Calculated properties

Within r2SCAN, tetragonal Rb2SBr4 (I4/mmm) (sheared by +3% between the [100] and [001] axes) (remark: doubtful) is found to have an electron effective mass of 0.72 electron masses. Within PBEsol, rhombohedral sodium bismuth titanium oxide (NaBiTi2O6) (R3) (remark: doubtful) is found to have an electron effective mass of 1.51 electron masses. K2CeW3O12 (R-3m) was studied in r2SCAN, where its electron effective mass equals 18.00 electron masses. Within r2SCAN, monoclinic strontium scandium neptunium oxide (Sr2ScNpO6) (P21/c) is found to have an electron effective mass of 15.00 electron masses. BSiPN4 (R3) was studied in PBEsol+D3, where its electron effective mass equals 1.50 electron masses. Within PBEsol, triclinic ordered KAgCdSe0.5S1.5 (P1) is found to have an electron effective mass of 0.42 electron masses. Within r²SCAN+U+rVV10, monoclinic manganese fluoride (MnF5) (P21) is found to have an electron effective mass of 7.00 electron masses. orthorhombic Rb2Si3B2O10 (Fdd2) was studied in r2SCAN, where its electron effective mass equals 0.50 electron masses.